r2SCAN run on NiZn2Cu5 (Pmmm) finished: unit cell volume (Z = 1) = 94.31 Å³
vdW-DF2 run on C49 ZrSi2 finished: volume of the unit cell (Z = 4) = 218.1 Å³, volume per atom = 18.17 Å³
MACE-MPA-0 (machine-learned potential) run on Hg4SeS (R-3m) finished: unit cell volume (hexagonal axes, 36 atoms) = 898.7 Å³
PBE run on Pt2GeSi (Pmc2_1) finished: cell volume = 129.3 Å³, number of formula units Z = 2
PBE+D3(BJ) run on Cd2BeS2Se (P3m1) finished: unit cell volume (6 atoms) = 132.5 Å³, volume per atom = 22.08 Å³
PBE run on Al2Fe2Co (C2/m) finished: unit cell volume = 124.0 Å³, number of formula units Z = 2
r2SCAN run on Ti3MoAl2 (P-3m1) finished: unit cell volume = 95.64 Å³, number of formula units Z = 1
MS2 run on CaPb2S3 (I4/mmm) finished: unit cell volume (12 atoms) = 301.8 Å³